Sc2Al (space group P63/mmc)
functional: DFT (r2SCAN)
spin contribution to the Sc magnetic moment: 0.32 μB